Simulation summary

1L-ZrSSe/1L-WS2 by r2SCAN+rVV10 -> adhesion energy 15.74 meV/Å², d_interlayer 3.363 angstrom, interfacial dipole step ΔV 0.068 eV